r2SCAN meta-GGA run on Ca3GeO0.5N0.5 (Pm-3m, #221), statistically disordered mixed crystal finished: enthalpy of formation = -1.3 eV/atom
r2SCAN+D3(BJ) run on triclinic C8H6O4 (P-1, #2), at a pressure of 1 GPa (remark: without LO-TO splitting) finished: highest-frequency Γ mode without LO–TO splitting = 3261 cm^-1
r2SCAN+rVV10 run on triclinic C9H11FN6O2 (P-1, #2) finished: NN H–N separation = 1.02 Å, NN C–H separation = 1.08 Å, NN C–O separation = 1.25 Å, NN C–N separation = 1.32 Å, C–C nearest-neighbor distance = 1.35 Å, NN C–F separation = 1.35 Å
Boltzmann equation in the hybrid HSE06 run on K3Ba4AgZr4Nb4O24 (P-43m), temperature: 300 finished: orientationally averaged κph at room temperature from the BTE with HSE06 force constants = 4.05 W m⁻¹ K⁻¹, lowest directional lattice thermal conductivity at room temperature from the Boltzmann transport equation with HSE06 = 4.05 W m⁻¹ K⁻¹, κph anisotropy ratio (max/min, 300 K, HSE06-BTE) = 1.00, average phonon broadening relative to mode frequency at room temperature from the BTE with the HSE06 hybrid functional = 3.53 %
r2SCAN+rVV10 run on monoclinic C3H10HgI3N (P21/c, #14) finished: electron effective mass m* = 0.57 m_0
r2SCAN meta-GGA run on AgZnMn4Se8 (F-43m) finished: volume magnetization μ0M = 0.57 T, spin polarization of the density of states at the Fermi level = 100 %
r2SCAN+rVV10 run on Ba2SrGeO (P4/mmm) finished: absorption cross section per unit volume of a small sphere in water from 400 to 700 nm = 17 μm²/μm³, absorption cross section per unit volume of a small sphere in water from 700 to 1350 nm = 5.5 μm²/μm³
r2SCAN+rVV10 run on C18H12Br2F4N2 (P-1) finished: electric field gradient Vzz at N = -9.11 ×10²¹ V/m², N-site field-gradient asymmetry parameter = 0.21, N quadrupolar coupling magnitude = 4.50 MHz, highest zero-field quadrupole resonance frequency of the N nuclei = 3.62 MHz, electric field gradient Vzz at Br = 85.5 ×10²¹ V/m², Br-site field-gradient asymmetry parameter = 0.08
mBEEF run on rhombohedral SrSnS2 (strontium tin sulfide) (R-3m, #166) finished: mean atomic volume = 27 Å³/atom
r2SCAN+rVV10 run on tetragonal CuHg2GaTe4 (copper mercury gallium telluride) (P-42m, #111), (001) facet finished: surface energy σ = 0.3 J/m2
r2SCAN+rVV10 run on orthorhombic Rb2Se3 (rubidium selenide) (Cmc21, #36) finished: elastic stiffness constant C44 = 8.9 GPa, elastic stiffness constant C55 = 12.8 GPa, elastic stiffness constant C66 = 11.7 GPa
r2SCAN+U+rVV10 run on trigonal RbBiMnI6 (rubidium bismuth manganese iodide) (P312, #149) finished: electric field gradient Vzz at Rb = -1.04 ×10²¹ V/m², Rb-site field-gradient asymmetry parameter = 0.00, Rb quadrupolar coupling magnitude = 3.37 MHz, highest zero-field quadrupole resonance frequency of the Rb nuclei = 1.68 MHz, electric field gradient Vzz at Bi = -1.20 ×10²¹ V/m², Bi-site field-gradient asymmetry parameter = 0.01
r2SCAN + SOC run on La3WO6(BO3) (P63), holes (remark: The holes are so heavy that they may hop rather than move in bands, which the calculation assumes) finished: Seebeck coefficient S at T = 600 K and doping concentration 1e+18 cm⁻³ = 832 μV K⁻¹, Seebeck coefficient S at T = 600 K and doping concentration 1e+19 cm⁻³ = 633 μV K⁻¹, Seebeck coefficient S at T = 600 K and doping concentration 1e+20 cm⁻³ = 435 μV K⁻¹, Seebeck coefficient S at T = 600 K and doping concentration 1e+21 cm⁻³ = 235 μV K⁻¹
r2SCAN+U run on double perovskite PtCoLa2O6, calculated at 600 K finished: κL along a = 2.6 W m⁻¹ K⁻¹, κL along b = 2.2 W m⁻¹ K⁻¹, c-axis lattice thermal conductivity = 2.5 W m⁻¹ K⁻¹
r2SCAN meta-GGA run on tetragonal AgZn2AlS4 (silver zinc aluminum sulfide) (I-42m, #121), calculated at 300 K finished: wavenumber below which modes carry 50% of the heat in a polycrystal with 100 nm grains = 61 cm^-1, wavenumber below which modes carry 90% of the heat in a polycrystal with 100 nm grains = 128 cm^-1
r2SCAN meta-GGA run on orthorhombic BaGaO4B (Pccn, #56) finished: m*_DOS (electrons) = 0.52 m_0, electron effective density of states (Nc) at room temperature = 9.4e+18 cm^-3, energy separation between the two lowest conduction bands = 0.41 eV, effective hole mass = 10 m_0, DOS effective mass m*_DOS (holes) = 8.5 m_0, Nv at room temperature = 6.2e+20 cm^-3